First-principles data

With r2SCAN with HSE06 band edges, we obtain for an O interstitial in monoclinic Li₅TaO₅ (C2/m, monoclinic) (in the growth environment that most promotes this defect) a ΔEf(q = +1) with the Fermi energy at the VBM of 1.10 eV, a ΔEf(q = 0) with the Fermi energy at the VBM of 2.24 eV, a ΔEf(q = -1) with the Fermi energy at the VBM of 3.62 eV and a ΔEf(q = -2) with the Fermi energy at the VBM of 6.10 eV.
Calculations on tetragonal KMnCl₃ (P4/mbm, tetragonal) with PBEsol (remark: not the ground state) yield a lowest Γ-point phonon frequency excluding acoustic modes (imaginary reported as negative) of 35.90 cm-1.